Computed values

Q: What does DFT (r2SCAN) give for CuGeAsS [#160] (at 600 K)?
A: The κph ∥ a is 6.6 W/(m·K), the κph ∥ b is 6.6 W/(m·K) and the lattice thermal conductivity along the c axis is 5.6 W/(m·K).

Q: What does r2SCAN+rVV10 give for an Al dopant on a Ta site in Ta₂O₅ [#59] (6.25% Al) (remark: doubtful: the moment doesn't fit the electron count, so bands are partly filled on this k-mesh)?
A: The total spin moment per cell is 1.262 Bohr magnetons and the maximum site-projected spin moment is 0.888 Bohr magnetons.